r²SCAN+D4 gives CdGaON (Pca21) a unit cell volume (16 atoms) of 213.1 Å³ and a volume per atom of 13.32 Å³. DFT-LDA gives Li2AlRhO4 (P2/m) a cell volume V (8 atoms) of 67.61 Å³ and a volume per atom of 8.451 Å³. r2SCAN meta-GGA gives Ni2RhTiO6 (R3) a unit cell volume (hexagonal axes, 30 atoms) of 297.0 Å³. DFT (PBEsol) gives MgCd2ZnO4 (Cmmm) a conventional cell volume of 188.0 Å³ and a number of formula units Z of 2. MS2 predicts that willemite-type zinc germanate has a unit cell volume (hexagonal axes) of 1676 Å³ and a number of atoms in the cell of 126. r2SCAN meta-GGA predicts that Ti2NbTc2 (R-3m) has a unit cell volume (hexagonal axes, Z = 3) of 234.5 Å³ and a volume per atom of 15.63 Å³. HSE12s predicts that Ti6RuPd (Pm-3) has a cell volume V of 125.2 Å³, a number of formula units Z of 1 and a volume per atom of 15.65 Å³. r²SCAN+rVV10 predicts that KH4ClF4 (P4/nbm) has a conventional cell volume (20 atoms) of 289.8 Å³.